Simulation summary

Within HSE06 with r2SCAN's spin-orbit shift, a CdPSe3/BiClTe van der Waals heterostructure is found to have a theoretical lower sheet's gap of 1.54 eV and a theoretical upper sheet's gap of 2.37 eV.